Computed values

| Formula | Symmetry | Functional | Calculated minimum direct energy gap [eV] | Theoretical density [g/cc] | Formation energy with respect to competing phases [meV atom⁻¹] |
|---|---|---|---|---|---|
| AgTlS | Pnma | HSE06+D3 | 1.43 | 8.90 | -10 |